At the PET-OMAD-S (machine-learned potential) level, tetragonal InBP₂ (P4̄m2) shows a lowest zone-center optical phonon frequency (negative if imaginary) of 124.3 cm-1, a mean linear thermal expansivity at 300 K of 4.878 ×10⁻⁶ K⁻¹, a heat-capacity-weighted average of the mode Grüneisen parameters at 300 K of 0.771, a molar heat capacity at constant pressure and 300 K of 80.52 J/(mol K) and a S(298.15 K) of 88.88 J/(mol K). At the DFT (PBEsol) level, hexagonal KSnSb (P6₃mc) shows a lowest zone-center optical phonon frequency (negative if imaginary) of 29.61 cm-1, a mean linear thermal expansivity at 300 K of 18.78 ×10⁻⁶ K⁻¹, a CTE perpendicular to c at 300 K of 8.828 ×10⁻⁶ K⁻¹, a linear thermal expansivity along c at 300 K of 38.69 ×10⁻⁶ K⁻¹, a heat-capacity-weighted average of the mode Grüneisen parameters at 300 K of 1.146 and a molar heat capacity at constant pressure and 300 K of 74.55 J/(mol K). At the PET-OMAD-S (machine-learned potential) level, rhombohedral CdZnSSe (R3m) shows a lowest zone-center optical phonon frequency (negative if imaginary) of 46.57 cm-1, a mean linear thermal expansivity at 300 K of 6.556 ×10⁻⁶ K⁻¹, a heat-capacity-weighted average of the mode Grüneisen parameters at 300 K of 0.698, a molar heat capacity at constant pressure and 300 K of 94.32 J/(mol K) and a S(298.15 K) of 146.40 J/(mol K). At the PET-OMAD-S (machine-learned potential) level, tetragonal CuInTe₂ (I4̄2d) shows a lowest zone-center optical phonon frequency (negative if imaginary) of 46.39 cm-1, a mean linear thermal expansivity at 300 K of 7.559 ×10⁻⁶ K⁻¹, a heat-capacity-weighted average of the mode Grüneisen parameters at 300 K of 0.815, a molar heat capacity at constant pressure and 300 K of 97.24 J/(mol K) and a S(298.15 K) of 175.88 J/(mol K). Measurements on CuInTe2 (I-42d) find a linear thermal expansion coefficient of 7.1 10⁻⁶/K (chalcopyrite, 300 K) and a standard entropy of 180.8 J/(mol K) (298 K, integrated from measured Cp, low-temperature calorimetry). According to PET-OMAD-S (machine-learned potential), orthorhombic Sr₂Ge (Pnma) has a lowest zone-center optical phonon frequency (negative if imaginary) of 58.08 cm-1, a mean linear thermal expansivity at 300 K of 17.91 ×10⁻⁶ K⁻¹, a heat-capacity-weighted average of the mode Grüneisen parameters at 300 K of 1.179, a molar heat capacity at constant pressure and 300 K of 74.49 J/(mol K) and a S(298.15 K) of 131.82 J/(mol K). According to PET-OMAD-S (machine-learned potential), 2H-CuGaO₂ has a lowest zone-center optical phonon frequency (negative if imaginary) of 46.53 cm-1, a mean linear thermal expansivity at 300 K of 7.174 ×10⁻⁶ K⁻¹, a CTE perpendicular to c at 300 K of 11.20 ×10⁻⁶ K⁻¹, a linear thermal expansivity along c at 300 K of -0.886 ×10⁻⁶ K⁻¹, a heat-capacity-weighted average of the mode Grüneisen parameters at 300 K of 1.112 and a molar heat capacity at constant pressure and 300 K of 78.64 J/(mol K). At the DFT (PBEsol) level, half-Heusler ScPdSb (F4̄3m) shows a lowest zone-center optical phonon frequency (negative if imaginary) of 173.1 cm-1, a mean linear thermal expansivity at 300 K of 9.553 ×10⁻⁶ K⁻¹, a heat-capacity-weighted average of the mode Grüneisen parameters at 300 K of 1.698, a molar heat capacity at constant pressure and 300 K of 71.85 J/(mol K) and a S(298.15 K) of 100.83 J/(mol K). According to DFT (PBEsol), tetragonal LaC2 (I4/mmm) has a lowest zone-center optical phonon frequency (negative if imaginary) of 289.0 cm-1, a mean linear thermal expansivity at 300 K of 9.735 ×10⁻⁶ K⁻¹, a CTE perpendicular to c at 300 K of 13.41 ×10⁻⁶ K⁻¹, a linear thermal expansivity along c at 300 K of 2.390 ×10⁻⁶ K⁻¹, a heat-capacity-weighted average of the mode Grüneisen parameters at 300 K of 1.439 and a molar heat capacity at constant pressure and 300 K of 60.24 J/(mol K).